First-principles data

* SrYAl6 (Pmm2): DFT-r2SCAN bandwidth of hyperbolic dispersion 0.00 eV, average interband ε₂ between 800 and 2500 nm 43
* triclinic Sn(PF6)F (P1): r²SCAN+rVV10 and r²SCAN electron polaron coupling constant α 8.59, Fröhlich coupling constant α for holes 15.9, average LO phonon energy 35 meV